{"compound": "rhombohedral silver fulminate (AgCNO)", "method": "DFT-r2SCAN", "in-plane (ab) electron effective mass [mₑ]": 3.1, "electron effective mass along the c axis [mₑ]": 1.1}
{"compound": "Ni2PtRh", "space_group": "I-4m2", "method": "DFT-r2SCAN", "main component Vzz of the EFG tensor at Rh [×10²¹ V/m²]": -1.62, "EFG asymmetry (Rh)": 0.00}
{"compound": "Cd3Cs2Te4", "space_group": "Ibam", "method": "revPBE+D3", "calculated electronic band gap [eV]": 1.8, "lab value": "band gap 2.45 eV (single crystal, direct, undoped)"}
{"compound": "Ag2MgSiS4", "space_group": "I-4", "system": "(110) surface, ending in half a plane of AgMg over S", "method": "DFT-r2SCAN", "change in distance of the outermost Mg atoms from the slab midplane on relaxation [Å]": -1.39, "change in distance of the outermost Ag atoms from the slab midplane on relaxation [Å]": -0.85}
{"compound": "Ag3VO4", "space_group": "I-42m", "method": "DFT-r2SCAN", "remark": "signs depend on the cell's orientation", "second harmonic generation (SHG) coefficient d14 [pm/V]": -9.80}
{"compound": "MnO6SnTe", "space_group": "P-31c", "method": "DFT-HSE06", "calculated direct band gap [eV]": 2.93, "calculated band gap in the presence of spin-orbit coupling [eV]": 2.93}
{"compound": "AuYZn11", "space_group": "C2/m", "method": "r²SCAN with the coupling to phonons", "r2SCAN Sommerfeld coefficient [mJ/(mol K²)]": 10.70}
{"compound": "CdLaOP", "space_group": "P4/nmm", "method": "the study of doping limits (r²SCAN, against HSE06's band edges)", "p-type Fermi level limit above Ev [eV]": -0.05, "n-type dopability limit below the conduction-band minimum (CBM) [eV]": 1.25}